DFT results

r2SCAN+D4 predicts that 2H-tungsten(IV) sulfide has a conventional cell volume of 109.3 Å³ and a number of atoms in the cell of 6. GGA-PBEsol predicts that ordered Ge0.4Si0.6 (Imma, #74) has a conventional cell volume (20 atoms) of 420.3 Å³.